## ordered EuCo<sub>2</sub>As<sub>0.5</sub>P<sub>1.5</sub> (space group Amm2)
HSE06 hybrid DFT results
cell volume V: 312.4 Å³
number of atoms in the cell: 20
volume per atom: 15.62 Å³

## Li4SrN2 (space group I41/amd)
MACE-MPA-0 (machine-learned potential) results
cell volume V (28 atoms): 389.7 Å³
volume per atom: 13.92 Å³

## Tb<sub>2</sub>Cr<sub>2</sub>C<sub>3</sub> (space group C2/m)
r2SCAN meta-GGA results
cell volume V: 189.8 Å³
number of formula units Z: 2

## ordered Hg<sub>0.25</sub>Zn<sub>0.75</sub>Se (space group Amm2)
HISS+SOC results
cell volume V (16 atoms): 385.4 Å³

## InGaAs<sub>2</sub> (space group I-42d)
HSE06 hybrid DFT results
cell volume V: 408.9 Å³
number of formula units Z: 4

## Ir<sub>2</sub>Ni<sub>5</sub>Pt<sub>7</sub>Ag<sub>2</sub> (space group I-42m)
PET-OMat-S (machine-learned potential) results
cell volume V (32 atoms): 458.7 Å³
volume per atom: 14.33 Å³

## LaRu2Sn2 (space group I4/mmm)
r2SCAN meta-GGA results
cell volume V (Z = 2): 223.2 Å³

## Fe<sub>2</sub>O<sub>3</sub> (space group P4<sub>1</sub>22)
r2SCAN+U results
cell volume V: 874.4 Å³
number of atoms in the cell: 80

## Li<sub>3</sub>VO<sub>4</sub> (space group P2/c)
DFT (PBE) results
cell volume V: 139.4 Å³
number of formula units Z: 2

## Nb<sub>4</sub>ZrC<sub>3</sub> (space group P6<sub>3</sub>/mmc)
DFT (PBEsol) results
cell volume V: 215.4 Å³
number of formula units Z: 2
volume per atom: 13.46 Å³

## TlSnTeCl (space group R3m)
r2SCAN meta-GGA results
cell volume V (hexagonal axes, Z = 3): 405.4 Å³
volume per atom: 33.78 Å³

## WVC (space group P3m1)
vdW-DF-cx results
cell volume V (Z = 1): 34.58 Å³
volume per atom: 11.53 Å³

## TaMoS<sub>4</sub> (space group Pm)
r2SCAN+D4 results
cell volume V: 113.3 Å³
number of formula units Z: 1

## HfNbAg<sub>2</sub>Ge<sub>4</sub> (space group Imma)
PET-OMat-S (machine-learned potential) results
cell volume V: 564.3 Å³
number of atoms in the cell: 32
volume per atom: 17.63 Å³

## AuPO<sub>4</sub> (space group I-4)
MACE-MPA-0 (machine-learned potential) results
cell volume V: 162.1 Å³
number of formula units Z: 2

## Pt<sub>5</sub>RuGe<sub>2</sub>Si (space group Amm2)
r2SCAN meta-GGA results
cell volume V: 272.3 Å³
number of atoms in the cell: 18